Simulation summary

## La4Sb2N2S in C2/m
r²SCAN+rVV10 results
quadrupole coupling size (N): 0.629 MHz
highest NQR line (N): 0.602 MHz
field gradient Vzz (S): -0.99 ×10²¹ V/m²
field gradient's asymmetry (S): 0.52
quadrupole coupling size (S): 1.66 MHz
highest NQR line (S): 0.868 MHz

## C32H24N2O2 in P-1
r²SCAN+rVV10 results
quadrupole coupling size (N): 3.72 MHz
highest NQR line (N): 2.92 MHz

## KCrP2Se4S3 in C2, no. 5
r²SCAN+rVV10 results
quadrupole coupling size (Cr): 4.95 MHz
highest NQR line (Cr): 2.48 MHz
field gradient Vzz (P): 3.43 ×10²¹ V/m²
field gradient's asymmetry (P): 0.11

## CsGeVCl6 in P312
r²SCAN+U+rVV10 results
quadrupole coupling size (Ge): 4.75 MHz
highest NQR line (Ge): 0.792 MHz
field gradient Vzz (V): 7.05 ×10²¹ V/m²
field gradient's asymmetry (V): 0.00
quadrupole coupling size (V): 8.86 MHz
highest NQR line (V): 1.90 MHz

## BaSr2CuF8 in P-1, no. 2
r²SCAN+U results
quadrupole coupling size (Sr): 29.6 MHz
highest NQR line (Sr): 4.89 MHz
field gradient Vzz (Cu): -16.1 ×10²¹ V/m²
field gradient's asymmetry (Cu): 0.13
quadrupole coupling size (Cu): 85.5 MHz
highest NQR line (Cu): 42.9 MHz

## HfTa2AlC2 in P63/mmc
DFT-r2SCAN results
quadrupole coupling size (Ta): 756 MHz
highest NQR line (Ta): 162 MHz
field gradient Vzz (Al): -4.07 ×10²¹ V/m²
field gradient's asymmetry (Al): 0.00
quadrupole coupling size (Al): 14.4 MHz
highest NQR line (Al): 4.33 MHz

## Mg6Ag10Ga in P-31m, no. 162
DFT-r2SCAN results
quadrupole coupling size (Ga): 18.1 MHz
highest NQR line (Ga): 9.05 MHz

## YRhCuSi2 in I-4m2, no. 119
DFT-r2SCAN results
quadrupole coupling size (Cu): 9.57 MHz
highest NQR line (Cu): 4.78 MHz
field gradient Vzz (Si): -1.63 ×10²¹ V/m²
field gradient's asymmetry (Si): 0.57

## CoPd2Au in P4/mmm, no. 123
DFT-r2SCAN results
quadrupole coupling size (Pd): 29.0 MHz
highest NQR line (Pd): 8.70 MHz

## BaSrZn2Si2 in P-3m1
DFT-r2SCAN results
quadrupole coupling size (Sr): 9.63 MHz
highest NQR line (Sr): 1.61 MHz
field gradient Vzz (Zn): 11.6 ×10²¹ V/m²
field gradient's asymmetry (Zn): 0.00
quadrupole coupling size (Zn): 34.1 MHz
highest NQR line (Zn): 10.2 MHz

## KNaPo in Pnma, no. 62
r²SCAN+rVV10 results
quadrupole coupling size (Na): 0.409 MHz
highest NQR line (Na): 0.205 MHz
field gradient Vzz (Po): 7.01 ×10²¹ V/m²
field gradient's asymmetry (Po): 0.75

## Y4GaAsS2 in P2/m, no. 10
DFT-r2SCAN results
quadrupole coupling size (As): 18.0 MHz
highest NQR line (As): 9.26 MHz

## Ir2MnGa in P4/mmm, no. 123
DFT-r2SCAN results
quadrupole coupling size (Ga): 8.34 MHz
highest NQR line (Ga): 4.18 MHz

## La2Rh3ZnSi4 in P-4m2
DFT-r2SCAN results
quadrupole coupling size (Zn): 4.34 MHz
highest NQR line (Zn): 1.30 MHz

## Al(OH)2Cl·2H2O in C2/c, no. 15
r²SCAN+rVV10 results
quadrupole coupling size (Cl): 2.59 MHz
highest NQR line (Cl): 1.48 MHz

## Tm2MgGe2 in P4/mbm, no. 127
DFT-r2SCAN results
quadrupole coupling size (Ge): 46.7 MHz
highest NQR line (Ge): 7.41 MHz

## La2MnPt3Ga4 in P-4m2, no. 115
DFT-r2SCAN results
quadrupole coupling size (Mn): 2.92 MHz
highest NQR line (Mn): 0.860 MHz

## Ti2MoRh in P4/mmm, no. 123
DFT-r2SCAN results
quadrupole coupling size (Mo): 4.53 MHz
highest NQR line (Mo): 1.36 MHz
field gradient Vzz (Rh): -6.48 ×10²¹ V/m²
field gradient's asymmetry (Rh): 0.00

## Cu3InTiTe4 in P2_1/m, no. 11
r²SCAN+rVV10 results
quadrupole coupling size (Ti): 3.15 MHz
highest NQR line (Ti): 0.657 MHz

## Y6Ge2Te3S in C2/m, no. 12
r²SCAN+rVV10 results
quadrupole coupling size (S): 1.43 MHz
highest NQR line (S): 0.817 MHz

## IrZnBi in I4/mmm
DFT-r2SCAN results
quadrupole coupling size (Bi): 115 MHz
highest NQR line (Bi): 19.2 MHz

## Cu2Zn2Ga in C2/m, no. 12
DFT-r2SCAN results
quadrupole coupling size (Zn): 2.91 MHz
highest NQR line (Zn): 0.830 MHz
field gradient Vzz (Ga): 2.67 ×10²¹ V/m²
field gradient's asymmetry (Ga): 0.64
quadrupole coupling size (Ga): 11.0 MHz
highest NQR line (Ga): 5.89 MHz

## Na4BaSb2 in R-3m, no. 166
r²SCAN+rVV10 results
quadrupole coupling size (Sb): 33.3 MHz
highest NQR line (Sb): 10.0 MHz

## C6H16Cu2N2O12 in P-1, no. 2
r²SCAN+rVV10 results
quadrupole coupling size (Cu): 69.7 MHz
highest NQR line (Cu): 35.1 MHz

## Ti2Pt2InAl in P-6m2
DFT-r2SCAN results
quadrupole coupling size (In): 283 MHz
highest NQR line (In): 47.2 MHz
field gradient Vzz (Al): 2.78 ×10²¹ V/m²
field gradient's asymmetry (Al): 0.04
quadrupole coupling size (Al): 9.86 MHz
highest NQR line (Al): 2.96 MHz

## HfZr2Ni4Bi2Sb2 in I-42m, no. 121
DFT-r2SCAN results
quadrupole coupling size (Sb): 111 MHz
highest NQR line (Sb): 30.4 MHz

## LiBaLaS3 in Pnma, no. 62
r²SCAN+rVV10 results
quadrupole coupling size (Ba): 15.1 MHz
highest NQR line (Ba): 7.53 MHz
field gradient Vzz (La): -2.99 ×10²¹ V/m²
field gradient's asymmetry (La): 0.02
quadrupole coupling size (La): 14.9 MHz
highest NQR line (La): 3.19 MHz

## Tb2Ti2O5S2 in I4/mmm, no. 139
DFT-r2SCAN results
quadrupole coupling size (S): 1.45 MHz
highest NQR line (S): 0.727 MHz

## LaScO3 in R-3c
DFT-r2SCAN results
quadrupole coupling size (Sc): 7.96 MHz
highest NQR line (Sc): 1.71 MHz
field gradient Vzz (O): 2.34 ×10²¹ V/m²
field gradient's asymmetry (O): 0.45
quadrupole coupling size (O): 1.45 MHz
highest NQR line (O): 0.419 MHz

## BaBiBSe4 in P21/m
r²SCAN+rVV10 results
quadrupole coupling size (Bi): 235 MHz
highest NQR line (Bi): 38.8 MHz
field gradient Vzz (B): 0.34 ×10²¹ V/m²
field gradient's asymmetry (B): 0.86
quadrupole coupling size (B): 0.330 MHz
highest NQR line (B): 0.184 MHz

## KLaO2 in R-3m, no. 166
DFT-r2SCAN results
quadrupole coupling size (La): 91.7 MHz
highest NQR line (La): 19.6 MHz
field gradient Vzz (O): 1.10 ×10²¹ V/m²
field gradient's asymmetry (O): 0.00
quadrupole coupling size (O): 0.678 MHz
highest NQR line (O): 0.204 MHz

## K2Tl3GaI6 in C2/m, no. 12
r²SCAN+rVV10 results
quadrupole coupling size (Ga): 2.86 MHz
highest NQR line (Ga): 1.47 MHz